First-principles data

Formula & Symmetry & Functional & Result \\
\hline
Au2BeF4 & No. 121 & PBEsol & volume of the unit cell (14 atoms) 198.3 Å³ \\
CsO6SbTe & No. 74 & r2SCAN+rVV10 & volume of the unit cell (Z = 4) 531.0 Å³ \\